BaIr2Cu (R3m, #160); HISS; unit cell volume (hexagonal axes, 12 atoms): 268.4 Å³
MAX-phase Zr2InN; r2SCAN+SOC; cell volume: 139.7 Å³; number of formula units Z: 2